Calculated properties

When trigonal lithium niobate is calculated with r²SCAN, the clamped-ion permittivity ε∞ computed with the r2SCAN functional is 4.90. Measurements on it find an electronic permittivity of 4.5 (single crystal, at 1060 nm, square of refractive index at 1.06 um). We ran r²SCAN on tetragonal AuRhY2 [P4/mmm] and found that its DOS at the Fermi level is 0.56 per eV per atom. We ran r2SCAN+rVV10 on 1T-LiTiSe2 [P-3m1] and found that its E_form is -1.43 eV atom⁻¹. We ran r²SCAN on Hf3Pt4 [R-3] and found that its imaginary dielectric function ε2 (interband only) at 0.5 eV is 74, its imaginary dielectric function ε2 (interband only) at 0.75 eV is 56, its imaginary dielectric function ε2 (interband only) at 1 eV is 40, its imaginary dielectric function ε2 (interband only) at 1.25 eV is 29, its imaginary dielectric function ε2 (interband only) at 1.5 eV is 25 and its imaginary dielectric function ε2 (interband only) at 2 eV is 20. We ran r2SCAN+rVV10 on tetragonal InCu2GeTe4 [I-42m] and found that its occupation n_3d per Cu atom is 9.8, its centroid of the occupied Cu 3d PDOS (EF = 0) is -2.82 eV, its occupation n_5s per In atom is 1.2, its centroid of the occupied In 5s PDOS (EF = 0) is -6.77 eV, its occupation n_5p per In atom is 1.7 and its occupation n_4s per Ge atom is 1.7. When Y2AgSe [R-3m] is calculated with r2SCAN+rVV10, the average QTAIM atomic volume of Y is 16.7 Å³, the average QTAIM atomic volume of Ag is 35.3 Å³ and the average QTAIM atomic volume of Se is 31.2 Å³. When orthorhombic CrCuK2S4 [Fddd] is calculated with r2SCAN+SOC, the spin magnetization is 0.06 T. We ran r²SCAN on rhombohedral Bi6AsO12 [R-3] and found that its unscreened Drude ħω_p is 1.51 eV, its solar absorptance αs (opaque) is 82 %, its T_vis of a 10 nm film is 88 %, its hyperbolic bandwidth is 0.00 eV and its avg. Im ε_inter for λ from 800 to 2500 nm is 1.7. When monoclinic C12H17ClFNO [P2_1] is calculated with r2SCAN+rVV10, the hole effective mass along b is 9.5 m_e. When Sr2Cu3O4Br2 [I4/mmm] is calculated with r²SCAN, the u_rms of Br along c at 298 K is 0.136 Å and the root-mean-square displacement of bromine perpendicular to the c axis at 298 K is 0.112 Å. When orthorhombic NpMgCsTe3 [Cmcm] is calculated with r2SCAN+rVV10, the E_form is -1.32 eV atom⁻¹. We ran r²SCAN on orthorhombic Au2La4N [Cmce] and found that its hyperbolic bandwidth is 0.00 eV and its avg. Im ε_inter for λ from 800 to 2500 nm is 29. When F(i) in rhombohedral lithium hexafluorotantalate [R-3] (in the growth environment that most promotes this defect) is calculated with r2SCAN with HSE06 band edges, the defect formation energy with EF halfway between the VBM and CBM is 0.88 eV. When cubic osmium monosilicide (110) grown on cubic germanium(110) is calculated with r2SCAN+rVV10 with HSE06 band edges, the VBO (OsSi relative to Ge) is 0.0500 eV and the CBO (OsSi relative to Ge) is 0.173 eV. When V(N)^{×} in monoclinic Fe2Ca2Ge2N [C2/m] (N-rich conditions) is calculated with r²SCAN, the formation energy is 2.85 eV. We ran r²SCAN on hexagonal Al3PtIr2Zr3 [P-62m] and found that its magnitude of CQ(Al) is 3.77 MHz and its highest-frequency Al NQR line is 1.12 MHz.